First-principles data

crystal	method	C11 [GPa]	C12 [GPa]	C13 [GPa]	C33 [GPa]	C44 [GPa]
h-MnHoO3	r2SCAN+U	236	118	132	339	103